Cr6Ir5Ru (space group Immm, no. 71)
functional: r2SCAN
convex hull distance ΔE_hull: 40 meV per atom
crystal binding energy relative to isolated atoms: 5.40 eV/atom
DOS at the Fermi level: 1.29 per eV per atom
Sommerfeld parameter γ from the bare DOS at E_F: 36.5 mJ/(mol K²)
density: 14 g cm⁻³
formation energy per atom including spin-orbit coupling: -0.170 eV/atom

V12MoRu3 (space group P4/mmm)
functional: r2SCAN
convex hull distance ΔE_hull: 13 meV per atom
crystal binding energy relative to isolated atoms: 5.31 eV/atom
DOS at the Fermi level: 0.65 per eV per atom
Sommerfeld parameter γ from the bare DOS at E_F: 24.5 mJ/(mol K²)
density: 7.89 g cm⁻³